Computed values

Calculations on Li3Nb2VCo3Al3 (Imm2) with optPBE-vdW yield a unit-cell volume of 309.1 Å³, a number of atoms in the cell of 24 and a volume per atom of 12.88 Å³.
Calculations on Pb$_3$S$_2$Se$_4$Sn$_3$ (No. 164) with PET-OMat-S (machine-learned potential) yield a unit cell volume (12 atoms) of 335.0 Å³.
With GGA-PBEsol, we obtain for NaS$_3$SeTeY$_3$ (No. 174) a unit cell volume (Z = 1) of 336.3 Å³.
With PET-OMAD-S+D3(BJ) (machine-learned potential), we obtain for RbMgH$_3$ (rubidium magnesium hydride) (No. 166) a unit cell volume (hexagonal axes) of 625.9 Å³ and a number of atoms in the cell of 45.
With GGA-PBEsol, we obtain for Al$_2$IrLi (No. 225) a unit cell volume of 215.4 Å³ and a number of formula units Z of 4.
With r²SCAN, we obtain for TaSi (P213) a unit cell volume of 126.5 Å³ and a number of atoms in the cell of 8.
Calculations on Mg$_7$Tl (No. 187) with r²SCAN yield a conventional cell volume of 180.2 Å³, a number of formula units Z of 1 and a volume per atom of 22.52 Å³.
With GGA-PBEsol, we obtain for AlAsGaSb (No. 25) a cell volume V of 103.3 Å³, a number of atoms in the cell of 4 and a volume per atom of 25.81 Å³.